Calculated properties

## Pt15Zn4Sb in P4/mmm, No. 123
r2SCAN meta-GGA results
energy above hull (E_hull): 13 meV per atom
E_coh: 5.02 eV per atom
density of states at the Fermi level: 0.77 per eV per atom
bare linear specific-heat coefficient γ_b: 36.2 mJ/(mol K²)
ρ: 18.16 g/cc
formation energy with SOC: -0.310 eV per atom

## Pd8AlSn2 in Immm, No. 71
r2SCAN meta-GGA results
energy above hull (E_hull): 58 meV per atom
E_coh: 4.43 eV per atom
density of states at the Fermi level: 0.29 per eV per atom
bare linear specific-heat coefficient γ_b: 7.6 mJ/(mol K²)
ρ: 10.38 g/cc
formation energy with SOC: -0.526 eV per atom

## K3Li2F7 in P2/m
r2SCAN meta-GGA results
energy above hull (E_hull): 41 meV per atom
E_coh: 3.52 eV per atom
density of states at the Fermi level: 0.39 per eV per atom
bare linear specific-heat coefficient γ_b: 10.9 mJ/(mol K²)
ρ: 2.68 g/cc

## Y2InN in Cmcm, No. 63
r2SCAN meta-GGA results
energy above hull (E_hull): 76 meV per atom
E_coh: 5.08 eV per atom
density of states at the Fermi level: 0.31 per eV per atom
bare linear specific-heat coefficient γ_b: 2.92 mJ/(mol K²)
ρ: 6.21 g/cc

## Sr4CuIn3 in Pmm2, No. 25
r2SCAN meta-GGA results
energy above hull (E_hull): 53 meV per atom
E_coh: 2.68 eV per atom
density of states at the Fermi level: 0.58 per eV per atom
bare linear specific-heat coefficient γ_b: 10.88 mJ/(mol K²)
ρ: 4.57 g/cc

## BaY3(BO3)4 in R32, No. 155
r2SCAN meta-GGA results
energy above hull (E_hull): 77 meV per atom
E_coh: 6.79 eV per atom
density of states at the Fermi level: 0.46 per eV per atom
bare linear specific-heat coefficient γ_b: 21.4 mJ/(mol K²)
ρ: 3.98 g/cc

## Mn3RhAl4 in P2/m
r2SCAN meta-GGA results
energy above hull (E_hull): 44 meV per atom
E_coh: 4.18 eV per atom
density of states at the Fermi level: 0.49 per eV per atom
bare linear specific-heat coefficient γ_b: 9.28 mJ/(mol K²)
ρ: 5.71 g/cc

## LaRhAl in Pnma, No. 62
r2SCAN meta-GGA results
energy above hull (E_hull): 17 meV per atom
E_coh: 5.17 eV per atom
density of states at the Fermi level: 0.57 per eV per atom
bare linear specific-heat coefficient γ_b: 4.05 mJ/(mol K²)
ρ: 7.10 g/cc

## YCuBN in P4/nmm, No. 129
r2SCAN meta-GGA results
energy above hull (E_hull): 68 meV per atom
E_coh: 5.77 eV per atom
density of states at the Fermi level: 0.29 per eV per atom
bare linear specific-heat coefficient γ_b: 2.72 mJ/(mol K²)
ρ: 6.25 g/cc

## Ca6RhPd5 in Cmmm
r2SCAN meta-GGA results
energy above hull (E_hull): 37 meV per atom
E_coh: 3.80 eV per atom
density of states at the Fermi level: 0.34 per eV per atom
bare linear specific-heat coefficient γ_b: 9.7 mJ/(mol K²)
ρ: 5.73 g/cc

## ScTiRhIr in F-43m, No. 216
r2SCAN meta-GGA results
energy above hull (E_hull): 60 meV per atom
E_coh: 6.28 eV per atom
density of states at the Fermi level: 0.77 per eV per atom
bare linear specific-heat coefficient γ_b: 7.24 mJ/(mol K²)
ρ: 10.28 g/cc
formation energy with SOC: -0.949 eV per atom

## CaScZn10 in Pmmm, No. 47
r2SCAN meta-GGA results
energy above hull (E_hull): 14 meV per atom
E_coh: 2.00 eV per atom
density of states at the Fermi level: 0.32 per eV per atom
bare linear specific-heat coefficient γ_b: 9.1 mJ/(mol K²)
ρ: 6.28 g/cc

## TaNb2Te6 in C2/m, No. 12
r2SCAN+rVV10 results
energy above hull (E_hull): 28 meV per atom
E_coh: 4.58 eV per atom
density of states at the Fermi level: 0.50 per eV per atom
bare linear specific-heat coefficient γ_b: 10.71 mJ/(mol K²)
ρ: 7.69 g/cc
formation energy with SOC: -0.479 eV per atom

## Ni2PdZn8 in Cmmm, No. 65
r2SCAN meta-GGA results
energy above hull (E_hull): 69 meV per atom
E_coh: 2.49 eV per atom
density of states at the Fermi level: 0.36 per eV per atom
bare linear specific-heat coefficient γ_b: 9.5 mJ/(mol K²)
ρ: 8.23 g/cc

## type-I clathrate Ba4Au3Ge20
r2SCAN meta-GGA results
energy above hull (E_hull): 0.0 meV per atom
E_coh: 3.92 eV per atom
density of states at the Fermi level: 0.28 per eV per atom
bare linear specific-heat coefficient γ_b: 17.8 mJ/(mol K²)
ρ: 6.76 g/cc
formation energy with SOC: -0.372 eV per atom

## ScMnGe2 in Pbam, No. 55
r2SCAN meta-GGA results
energy above hull (E_hull): 0.0 meV per atom
E_coh: 4.31 eV per atom
density of states at the Fermi level: 0.37 per eV per atom
bare linear specific-heat coefficient γ_b: 3.48 mJ/(mol K²)
ρ: 6.10 g/cc

## RbHg2F8 in P-1, No. 2
r2SCAN meta-GGA results
energy above hull (E_hull): 0.0 meV per atom
E_coh: 2.33 eV per atom
density of states at the Fermi level: 0.36 per eV per atom
bare linear specific-heat coefficient γ_b: 9.5 mJ/(mol K²)
ρ: 6.08 g/cc
formation energy with SOC: -1.561 eV per atom

## Zr4C2P in Cmcm, No. 63
r2SCAN meta-GGA results
energy above hull (E_hull): 28 meV per atom
E_coh: 7.01 eV per atom
density of states at the Fermi level: 0.30 per eV per atom
bare linear specific-heat coefficient γ_b: 4.97 mJ/(mol K²)
ρ: 6.29 g/cc

## TaNb2V in P4/mmm, No. 123
r2SCAN meta-GGA results
energy above hull (E_hull): 79 meV per atom
E_coh: 6.35 eV per atom
density of states at the Fermi level: 1.30 per eV per atom
bare linear specific-heat coefficient γ_b: 12.20 mJ/(mol K²)
ρ: 10.08 g/cc
formation energy with SOC: 0.024 eV per atom

## Ho3Tl5 in Cmcm, No. 63
r2SCAN meta-GGA results
remark: 4f levels left out
energy above hull (E_hull): 0.0 meV per atom
density of states at the Fermi level: 0.48 per eV per atom
bare linear specific-heat coefficient γ_b: 9.04 mJ/(mol K²)
ρ: 12.05 g/cc
formation energy with SOC: -0.428 eV per atom

## AcPdSbH in P3m1, No. 156
r2SCAN meta-GGA results
energy above hull (E_hull): 0.0 meV per atom
E_coh: 4.10 eV per atom
density of states at the Fermi level: 0.24 per eV per atom
bare linear specific-heat coefficient γ_b: 2.28 mJ/(mol K²)
ρ: 8.99 g/cc
formation energy with SOC: -0.970 eV per atom

## La5Mg4Cu4 in I4/m, No. 87
r2SCAN meta-GGA results
energy above hull (E_hull): 65 meV per atom
E_coh: 3.34 eV per atom
density of states at the Fermi level: 0.88 per eV per atom
bare linear specific-heat coefficient γ_b: 26.8 mJ/(mol K²)
ρ: 5.39 g/cc

## Ba3Sr12Mg in P4/mmm, No. 123
r2SCAN meta-GGA results
energy above hull (E_hull): 46 meV per atom
E_coh: 1.81 eV per atom
density of states at the Fermi level: 1.17 per eV per atom
bare linear specific-heat coefficient γ_b: 44.0 mJ/(mol K²)
ρ: 2.77 g/cc

## SrAg4Zn2 in I4/mmm, No. 139
r2SCAN meta-GGA results
energy above hull (E_hull): 48 meV per atom
E_coh: 2.47 eV per atom
density of states at the Fermi level: 0.34 per eV per atom
bare linear specific-heat coefficient γ_b: 5.53 mJ/(mol K²)
ρ: 8.01 g/cc